tetragonal Ga1 Ru4 Ti5 (P4/mmm), 99Ru Mössbauer spectrum by r²SCAN => mean isomer shift against Ru metal 0.04 mm/s